First-principles data

With DFT-r2SCAN, we obtain for Ti4FeCo [F-43m, #216] a unit cell volume of 1433 Å³, a number of formula units Z of 16 and a volume per atom of 14.93 Å³. Calculations on LaAl2Pb2 [P-3m1, #164] with SevenNet-l3i5 (machine-learned potential) yield a unit cell volume (Z = 1) of 144.4 Å³. Calculations on antiferroelectric potassium cyanide with r2SCAN+rVV10 yield a unit cell volume of 131.5 Å³ and a number of atoms in the cell of 6. With rigid-ion Morse (force field), we obtain for SrAl2ZrO6 [R32, #155] a unit cell volume (hexagonal axes, 30 atoms) of 311.9 Å³ and a volume per atom of 10.40 Å³. With SevenNet-0 (machine-learned potential), we obtain for PbCd2SeTe2 [P3m1, #156] a unit cell volume of 222.7 Å³ and a number of formula units Z of 1. Calculations on LiIrSe2 [P-3m1] with DFT-PBEsol yield a unit cell volume (Z = 1) of 70.82 Å³. With DFT-HSE06, we obtain for MgCu2SiS4 [I-42m, #121] a unit cell volume of 302.5 Å³ and a number of atoms in the cell of 16. Calculations on Cs6OTe2 [Fm-3m] with DFT-r2SCAN yield a unit cell volume of 1556 Å³ and a number of formula units Z of 4. With DFT-r2SCAN, we obtain for KZrAsO5 [C2/c, #15] a unit cell volume of 466.7 Å³, a number of formula units Z of 4 and a volume per atom of 14.59 Å³. Calculations on uranium nitride chloride (UNCl) [P4/nmm, #129] with rVV10 yield a unit cell volume of 109.7 Å³, a number of formula units Z of 2 and a volume per atom of 18.28 Å³. With DFT-r2SCAN, we obtain for Ca5Ni9Si4 [R-3m, #166] a unit cell volume (hexagonal axes, 54 atoms) of 806.8 Å³. With DFT-r2SCAN, we obtain for La7VO7Se5 [Cmcm, #63] a unit cell volume of 1670 Å³ and a number of formula units Z of 4. With DFT-r2SCAN, we obtain for Ag5Cu [Pmmm, #47] a unit cell volume of 98.20 Å³ and a number of formula units Z of 1. Calculations on ZrGeSiO6 [P2, #3] with DFT-PBE yield a unit cell volume of 167.4 Å³, a number of formula units Z of 1 and a volume per atom of 18.60 Å³. Calculations on Cs2ZnSb4O8 [P-4] with DFT-r2SCAN yield a unit cell volume (Z = 1) of 433.9 Å³ and a volume per atom of 28.93 Å³. Calculations on Ga4As3Bi [Pmm2, #25] with RPBE yield a unit cell volume (Z = 1) of 218.8 Å³ and a volume per atom of 27.35 Å³.